Calculated properties

At the r2SCAN meta-GGA level, SrAu6Zn3 (P21/c) shows a cell volume of 378.6 Å³ and a number of formula units Z of 2.
According to r2SCAN meta-GGA, Ga4SbAs2P (P-42m) has a unit-cell volume of 188.3 Å³ and a number of formula units Z of 1.
According to N12, Ni2C (P-62m) has a cell volume (Z = 3) of 74.12 Å³.
At the r2SCAN meta-GGA level, TbTmS4 (Cm) shows a unit-cell volume of 270.5 Å³, a number of atoms in the cell of 12 and a volume per atom of 22.54 Å³.
According to DFT-LDA, BrCl (Cmcm) has a unit-cell volume of 204.7 Å³, a number of atoms in the cell of 8 and a volume per atom of 25.58 Å³.
At the TPSS level, PbO (Imm2) shows a cell volume V (12 atoms) of 234.6 Å³ and a volume per atom of 19.55 Å³.
At the MACE-MPA-0 (machine-learned potential) level, Ga3AlAs4 (P3m1) shows a cell volume of 189.2 Å³ and a number of atoms in the cell of 8.
At the r2SCAN meta-GGA level, La4Mg (I4/mmm) shows a unit cell volume of 358.2 Å³ and a number of formula units Z of 2.
According to PBE+D3, bcc Sn (Im-3m) has a unit cell volume (2 atoms) of 55.07 Å³.
At the HSE06 hybrid DFT level, CuCd2As2O8 (P-1) shows a unit-cell volume of 181.2 Å³, a number of atoms in the cell of 13 and a volume per atom of 13.94 Å³.
At the r2SCAN meta-GGA level, Sr2Pd3CuSi2 (P3m1) shows a volume of the conventional unit cell of 166.6 Å³ and a number of atoms in the cell of 8.
At the r2SCAN meta-GGA level, CdSe (P6222) shows a cell volume of 153.7 Å³ and a number of atoms in the cell of 6.
At the MACE-MPA-0 (machine-learned potential) level, KLaTi2O6 (Amm2) shows a unit cell volume (Z = 2) of 245.5 Å³.
According to MACE-MPA-0 (machine-learned potential), GeSi3O8 (C2/m) has a cell volume of 203.7 Å³ and a number of formula units Z of 2.
According to GGA-PBEsol, Ca6GaAl (I4/mmm) has a conventional cell volume of 515.5 Å³ and a number of formula units Z of 2.
At the r2SCAN meta-GGA level, ZrNb2Bi (P4/nmm) shows a conventional cell volume of 182.8 Å³ and a number of formula units Z of 2.